compound, symmetry, theory, result
ZrCu3Ga, P21/m, r2SCAN, zirconium 4d occupation number per atom 3.2; occupied Zr 4d band centre relative to EF -2.29 eV; copper 3d occupation number per atom 9.7; occupied Cu 3d band centre relative to EF -3.51 eV; gallium 4s occupation number per atom 1.2; occupied Ga 4s band centre relative to EF -7.12 eV
tetragonal UPt₂Ge₂, #129, r2SCAN, uranium 6d occupation number per atom 2.5; occupied U 6d band centre relative to EF -3.26 eV; uranium 5f occupation number per atom 3.0; occupied U 5f band centre relative to EF -0.71 eV; platinum 5d occupation number per atom 8.9; occupied Pt 5d band centre relative to EF -4.15 eV
hexagonal LaSc₆Zr₂, #187, r2SCAN, zirconium 4d occupation number per atom 3.1; occupied Zr 4d band centre relative to EF -1.17 eV
Ce3Ir2Cu2Si4, Immm, r2SCAN, cerium 5d occupation number per atom 2.4; occupied Ce 5d band centre relative to EF -2.48 eV; cerium 4f occupation number per atom 1.1; occupied Ce 4f band centre relative to EF -0.43 eV; iridium 5d occupation number per atom 8.0; occupied Ir 5d band centre relative to EF -3.59 eV
monoclinic Tl₂PbUSe₄, #10, r2SCAN+rVV10, uranium 6d occupation number per atom 2.3; uranium 5f occupation number per atom 2.9; centroid of the occupied U 5f PDOS (E_VBM = 0) -0.78 eV; selenium 4p occupation number per atom 4.5; centroid of the occupied Se 4p PDOS (E_VBM = 0) -2.53 eV
hexagonal CsYbS₂, #194, r2SCAN+rVV10, cesium 5p occupation number per atom 5.9; occupied Cs 5p band centre relative to EF -8.28 eV; ytterbium 5d occupation number per atom 1.9; ytterbium 4f occupation number per atom 13.2; occupied Yb 4f band centre relative to EF -1.72 eV; sulfur 3p occupation number per atom 4.9
monoclinic LaMn₇O₁₂, #12, r2SCAN+U, lanthanum 5d occupation number per atom 1.1; occupied La 5d band centre relative to EF -4.74 eV; lanthanum 4f occupation number per atom 0.2; occupied La 4f band centre relative to EF -3.60 eV; manganese 3d occupation number per atom 4.9; occupied Mn 3d band centre relative to EF -4.68 eV
monoclinic SrCuRuO₅, #15, r2SCAN+U, copper 3d occupation number per atom 9.2; occupied Cu 3d band centre relative to EF -3.89 eV; ruthenium 4d occupation number per atom 5.4; occupied Ru 4d band centre relative to EF -4.93 eV; oxygen 2p occupation number per atom 4.9; occupied O 2p band centre relative to EF -3.20 eV
cubic La₂₁Co₈Sn₇C₁₂, #225, r2SCAN, tin 5s occupation number per atom 1.4; occupied Sn 5s band centre relative to EF -6.75 eV; tin 5p occupation number per atom 3.2; occupied Sn 5p band centre relative to EF -1.31 eV; carbon 2p occupation number per atom 3.2; occupied C 2p band centre relative to EF -3.31 eV
tetragonal CuCm₂O₄, #139, r2SCAN+U, oxygen 2p occupation number per atom 4.9; occupied O 2p band centre relative to EF -3.27 eV
Ba3YB9O18, P63/m, r2SCAN, oxygen 2p occupation number per atom 5.0; centroid of the occupied O 2p PDOS (E_VBM = 0) -2.70 eV
tetragonal In₂GeTe₄, #121, r2SCAN+rVV10, indium 5s occupation number per atom 1.1; occupied In 5s band centre relative to EF -6.91 eV; indium 5p occupation number per atom 1.7; germanium 4s occupation number per atom 1.9; occupied Ge 4s band centre relative to EF -7.54 eV; germanium 4p occupation number per atom 2.1
rhombohedral RbK₂BiI₆, #146, r2SCAN+rVV10, rubidium 4p occupation number per atom 6.0; centroid of the occupied Rb 4p PDOS (E_VBM = 0) -9.67 eV; potassium 3p occupation number per atom 6.0; centroid of the occupied K 3p PDOS (E_VBM = 0) -12.46 eV; bismuth 6s occupation number per atom 2.0; centroid of the occupied Bi 6s PDOS (E_VBM = 0) -9.76 eV
monoclinic FeGeS, #14, r2SCAN, iron 3d occupation number per atom 7.0; centroid of the occupied Fe 3d PDOS (E_VBM = 0) -1.40 eV; germanium 4s occupation number per atom 1.6; centroid of the occupied Ge 4s PDOS (E_VBM = 0) -7.92 eV; germanium 4p occupation number per atom 2.5; centroid of the occupied Ge 4p PDOS (E_VBM = 0) -3.45 eV
orthorhombic Ti₂VAu, #40, r2SCAN, titanium 3d occupation number per atom 3.0; occupied Ti 3d band centre relative to EF -1.42 eV; vanadium 3d occupation number per atom 3.9; occupied V 3d band centre relative to EF -1.36 eV; gold 5d occupation number per atom 9.4; occupied Au 5d band centre relative to EF -5.66 eV
triclinic Tl₂Co(H₂P₂O₇)₂·2H₂O, #2, r2SCAN+U, thallium 6s occupation number per atom 2.0; centroid of the occupied Tl 6s PDOS (E_VBM = 0) -2.72 eV; thallium 6p occupation number per atom 0.4; centroid of the occupied Tl 6p PDOS (E_VBM = 0) -3.74 eV; cobalt 3d occupation number per atom 7.2; centroid of the occupied Co 3d PDOS (E_VBM = 0) -2.00 eV
tetragonal BaAu₄In₂, #139, r2SCAN, indium 5p occupation number per atom 2.4; occupied In 5p band centre relative to EF -3.83 eV
tetragonal LaSn₂Bi, #123, r2SCAN+rVV10, lanthanum 5d occupation number per atom 2.3; occupied La 5d band centre relative to EF -2.96 eV; lanthanum 4f occupation number per atom 0.2; occupied La 4f band centre relative to EF -1.15 eV; tin 5s occupation number per atom 1.6; occupied Sn 5s band centre relative to EF -7.01 eV
PbIrF7, P-1, r2SCAN+rVV10, fluorine 2p occupation number per atom 5.5; centroid of the occupied F 2p PDOS (E_VBM = 0) -4.13 eV
monoclinic Zr₂Ta, #8, r2SCAN, zirconium 4d occupation number per atom 3.1; occupied Zr 4d band centre relative to EF -1.45 eV; tantalum 5d occupation number per atom 4.0; occupied Ta 5d band centre relative to EF -1.51 eV
monoclinic K₅SbO₅, #5, r2SCAN, oxygen 2p occupation number per atom 5.2; centroid of the occupied O 2p PDOS (E_VBM = 0) -1.40 eV
orthorhombic Zr₃Ti₁₃, #38, r2SCAN, zirconium 4d occupation number per atom 3.3; occupied Zr 4d band centre relative to EF -1.68 eV; titanium 3d occupation number per atom 2.9; occupied Ti 3d band centre relative to EF -1.35 eV
cubic Cs₄Ag₃NpBr₁₂, #229, r2SCAN+U, cesium 5p occupation number per atom 6.0; occupied Cs 5p band centre relative to EF -7.71 eV; silver 4d occupation number per atom 9.8; occupied Ag 4d band centre relative to EF -2.95 eV; neptunium 6d occupation number per atom 2.3; neptunium 5f occupation number per atom 3.9
trigonal Tl₂Ga₂Sb₂O₇, #164, r2SCAN, oxygen 2p occupation number per atom 5.0; centroid of the occupied O 2p PDOS (E_VBM = 0) -2.27 eV